With MACE-MPA-0 (machine-learned potential), we obtain for LaSmN2 (space group P4/mmm) a volume of the conventional unit cell (Z = 1) of 70.06 Å³ and a volume per atom of 17.52 Å³. With PET-MAD-S 1.6+D3(BJ) (machine-learned potential), we obtain for CuPt-ordered In2PAs (space group R3m) a volume of the conventional unit cell (hexagonal axes) of 319.7 Å³ and a number of formula units Z of 3. With r2SCAN+rVV10, we obtain for Ca<sub>2</sub>N (dicalcium nitride) (space group P6<sub>3</sub>/mmc, no. 194) a unit cell volume (Z = 2) of 144.1 Å³ and a volume per atom of 24.02 Å³. Calculations on KPb<sub>3</sub>Te<sub>4</sub> (space group Cmmm, no. 65) with r2SCAN+rVV10 yield a unit-cell volume of 557.1 Å³ and a number of formula units Z of 2. With DFT-HSE06, we obtain for NbTiAl10 (space group P312) a unit cell volume of 193.2 Å³ and a number of formula units Z of 1. Calculations on zinc-blende ZnTe with PET-OMAD-S+D3(BJ) (machine-learned potential) yield a volume of the conventional unit cell of 215.8 Å³, a number of atoms in the cell of 8 and a volume per atom of 26.97 Å³. With DFT-r2SCAN, we obtain for ordered BaYAgSTe<sub>0.5</sub>Se<sub>1.5</sub> (space group Cm, no. 8) a unit-cell volume (24 atoms) of 646.8 Å³. Calculations on Mo<sub>3</sub>FeN<sub>4</sub> (space group P2/m, no. 10) with MACE-MPA-0 (machine-learned potential) yield a unit cell volume of 76.55 Å³ and a number of atoms in the cell of 8. Calculations on beta-tin(IV) nitride (space group P6<sub>3</sub>/m, no. 176) with DFT (LDA) yield a cell volume of 229.4 Å³ and a number of formula units Z of 2. With DFT-r2SCAN, we obtain for Rb<sub>3</sub>AuGe<sub>4</sub> (space group Pmmn, no. 59) a unit cell volume of 532.6 Å³ and a number of atoms in the cell of 16. With DFT-r2SCAN, we obtain for LaTaN<sub>2</sub>O (space group P4mm, no. 99) a volume of the unit cell (Z = 1) of 68.00 Å³. With r2SCAN-L, we obtain for La<sub>2</sub>Rh<sub>2</sub>Au (space group P2/m, no. 10) a unit cell volume (Z = 1) of 117.7 Å³. Calculations on K4Sc14S21 (space group Cm) with DFT-r2SCAN yield a cell volume (78 atoms) of 1786 Å³. With DFT-r2SCAN, we obtain for Zr5Ge2Sb (space group I4/mcm) a conventional cell volume (Z = 4) of 660.2 Å³. With DFT-PBEsol, we obtain for La3NiAg2 (space group P4/mmm) a cell volume V (Z = 1) of 146.9 Å³. With HSE06+D3, we obtain for BiAsTe<sub>3</sub> (space group R3m, no. 160) a conventional cell volume (hexagonal axes, Z = 3) of 460.3 Å³. With PET-OMat-S (machine-learned potential), we obtain for Pd5CoSi2Ge (space group Amm2) a unit cell volume (18 atoms) of 257.0 Å³ and a volume per atom of 14.28 Å³. Calculations on CdZnTe2 (space group P-4m2) with DFT-r2SCAN yield a unit cell volume of 127.1 Å³ and a number of atoms in the cell of 4. Calculations on Pt6AuSb (space group Fm-3m) with vdW-DF-C09 yield a cell volume (Z = 4) of 515.3 Å³ and a volume per atom of 16.10 Å³. Calculations on Sn<sub>2</sub>Si<sub>4</sub>CGe<sub>5</sub> (space group Cm, no. 8) with PET-MAD-S 1.6 (machine-learned potential) yield a unit-cell volume (Z = 2) of 512.3 Å³. With DFT-r2SCAN, we obtain for Sc<sub>2</sub>CoNi<sub>2</sub>Si<sub>5</sub> (space group Ibam, no. 72) a cell volume V of 549.6 Å³ and a number of atoms in the cell of 40. With DFT-r2SCAN, we obtain for AuAl<sub>5</sub>Si<sub>4</sub> (space group Cmcm, no. 63) a volume of the unit cell (40 atoms) of 745.2 Å³. With DFT-r2SCAN, we obtain for HfRhSn (space group P-62m, no. 189) a cell volume V (Z = 3) of 167.7 Å³. Calculations on Y<sub>4</sub>Rh<sub>3</sub> (space group I-43d, no. 220) with DFT-r2SCAN yield a unit cell volume (28 atoms) of 630.3 Å³. Calculations on RbNaPtS<sub>2</sub> (space group Cmc2<sub>1</sub>, no. 36) with DFT-r2SCAN yield a unit cell volume (20 atoms) of 479.2 Å³. With r2SCAN+rVV10, we obtain for K2MnI4 (space group P21/m) a volume of the unit cell (14 atoms) of 570.5 Å³. With MACE-MPA-0 (machine-learned potential), we obtain for KLuHf<sub>2</sub>O<sub>6</sub> (space group Pmm2, no. 25) a unit cell volume of 140.8 Å³, a number of atoms in the cell of 10 and a volume per atom of 14.08 Å³. With r2SCAN+rVV10, we obtain for BaSrPtTe (space group F-43m, no. 216) a volume of the unit cell (16 atoms) of 488.5 Å³. Calculations on BaIn<sub>4</sub>Bi<sub>2</sub> (space group C2/m, no. 12) with DFT-PBEsol yield a unit cell volume of 420.1 Å³, a number of atoms in the cell of 14 and a volume per atom of 30.01 Å³. Calculations on CaLaCu (space group Cmcm) with DFT-HSE06 yield a volume of the conventional unit cell of 379.3 Å³ and a number of atoms in the cell of 12. With DFT-r2SCAN, we obtain for Zr<sub>4</sub>Cd<sub>2</sub>O (space group C2/m, no. 12) a unit cell volume of 271.9 Å³, a number of atoms in the cell of 14 and a volume per atom of 19.42 Å³. With DFT-PBEsol, we obtain for Y<sub>4</sub>Sb<sub>3</sub>Bi (space group Cmmm, no. 65) a unit cell volume (Z = 2) of 465.2 Å³.